crystal  space group  theory  remark  result
orthorhombic ordered TlI$_{0.5}$Cl$_{0.5}$  Amm2, #38  r²SCAN+rVV10  -  unit cell volume (8 atoms) 276.3 Å³
orthorhombic AuCuAgSn  Ama2, #40  r2SCAN  -  unit cell volume 283.6 Å³; number of formula units Z 4
monoclinic AgAu$_2$Al  Cm, #8  PBEsol  doubtful: it relaxed to a cell whose proportions differ from the given one's by over 8%  unit cell volume (Z = 2) 130.6 Å³; volume per atom 16.32 Å³
orthorhombic Ni$_3$Sb$_2$Se  Cmcm, #63  r²SCAN+rVV10  -  unit cell volume 392.4 Å³; number of atoms in the cell 24